| Crystal | Space group | Theory | Remark | Result |
|---|---|---|---|---|
| HfSc₂SrO₆ | R32, #155 | PBEsol | - | volume of the unit cell (hexagonal axes, 30 atoms) 374.2 Å³ |
| Ru₈VTa₅Sc₂ | I4/mmm, #139 | PBEsol | - | volume of the unit cell 487.7 Å³; number of formula units Z 2 |
| Sn₆SiC | P3m1, #156 | PET-OMAD-S (machine-learned potential) | - | volume of the unit cell (8 atoms) 220.7 Å³ |
| CoP3 | Im-3 | MACE-MPA-0 (a learned potential that was trained on PBE), at its own relaxed structure and not DFT's | - | volume of the unit cell 465.0 Å³; number of formula units Z 8 |
| delta-H₄NBr | - | revPBE | - | volume of the unit cell 70.84 Å³; number of atoms in the cell 6 |
| Hg3NI3 | Pm | PET-OMAD-S (machine-learned potential) | - | volume of the unit cell (7 atoms) 210.8 Å³ |
| Zr₂Hf₂MgSr₃Sb₈ | C2/m, #12 | r2SCAN | - | volume of the unit cell (Z = 2) 937.5 Å³ |
| ZnTaO2N | Cc | HSE06 | - | volume of the unit cell (Z = 4) 223.4 Å³ |
| ZnNaKTe₂ | I4̄m2, #119 | r2SCAN | - | volume of the unit cell (Z = 2) 314.7 Å³ |
| VSnS4 | P-3m1 | PBE+D3(BJ) | - | volume of the unit cell 117.7 Å³; number of atoms in the cell 6; volume per atom 19.61 Å³ |
| ZnSm₂BaO₅ | Pnma, #62 | r2SCAN0 | - | volume of the unit cell (Z = 4) 519.5 Å³; volume per atom 14.43 Å³ |
| BaAgAsTe3 | P21/m | PET-OMAD-S (machine-learned potential) | - | volume of the unit cell (12 atoms) 362.2 Å³; volume per atom 30.19 Å³ |
| scheelite-type potassium metaperiodate | - | PBE+D3 | - | volume of the unit cell 421.2 Å³; number of formula units Z 4 |
| CuTa₅ | P1̄, #2 | EAM (force field) | doubtful: it relaxed to a cell whose proportions differ from the given one's by over 8% | volume of the unit cell 102.1 Å³; number of formula units Z 1 |
| calcium monoaluminate (CaAl₂O₄) | P2₁/m, #11 | r2SCAN | - | volume of the unit cell (14 atoms) 150.8 Å³; volume per atom 10.77 Å³ |
| ZnPbF₆ | R3̄, #148 | optB86b-vdW | - | volume of the unit cell (hexagonal axes, Z = 3) 331.2 Å³ |
| tungsten triselenide (WSe₃) | Imma, #74 | PBEsol | - | volume of the unit cell (Z = 4) 359.1 Å³; volume per atom 22.44 Å³ |
| Cs2K4Mn2O5 | P42/mnm | PBE+U | - | volume of the unit cell (26 atoms) 603.2 Å³; volume per atom 23.20 Å³ |
| BeZn₃Se₄ | P4̄3m, #215 | r2SCAN+rVV10 | - | volume of the unit cell 168.3 Å³; number of atoms in the cell 8; volume per atom 21.04 Å³ |
| VTiSi₄ | F222, #22 | PET-OMAD-S (machine-learned potential) | - | volume of the unit cell 315.1 Å³; number of formula units Z 4 |
| Ta4Nb2C3 | Cm | r2SCAN | - | volume of the unit cell (Z = 2) 250.2 Å³ |
| Ba₂C₃ | Pnnm, #58 | HSE06 | - | volume of the unit cell (Z = 2) 232.1 Å³; volume per atom 23.21 Å³ |
| L12 Pt3Sn | Pm-3m | MS2 | - | volume of the unit cell (Z = 1) 63.77 Å³ |
| VAgSe₂ | R3̄m, #166 | PBEsol | not the ground state | volume of the unit cell (hexagonal axes, Z = 3) 227.1 Å³ |
| GaNiMgSr | R3m, #160 | HSE12 | - | volume of the unit cell (hexagonal axes, 12 atoms) 281.8 Å³ |
| ReYNSeF₂ | P1̄, #2 | r2SCAN+rVV10 | - | volume of the unit cell (48 atoms) 823.7 Å³ |
| GeSb₂S₄ | I4̄m2, #119 | PET-OMat-S (machine-learned potential) | - | volume of the unit cell 328.9 Å³; number of formula units Z 2 |
| Fe₄Mn₃ | I4/mmm, #139 | PBEsol | - | volume of the unit cell 150.0 Å³; number of formula units Z 2 |
| Sn₂Ti₁₀N₅ | I4/mmm, #139 | r2SCAN | - | volume of the unit cell (34 atoms) 447.4 Å³; volume per atom 13.16 Å³ |
| lithium indate (LiInO₂) | R3̄m, #166 | MACE-MPA-0 (machine-learned potential) | - | volume of the unit cell (hexagonal axes, 12 atoms) 135.7 Å³ |
| VTl₂Br₅ | Cmcm, #63 | r2SCAN+U+rVV10 | - | volume of the unit cell (32 atoms) 1025 Å³ |
| octalithium plumbate (Li₈PbO₆) | R3̄, #148 | MACE-MPA-0 (machine-learned potential) | - | volume of the unit cell (hexagonal axes, Z = 3) 431.7 Å³ |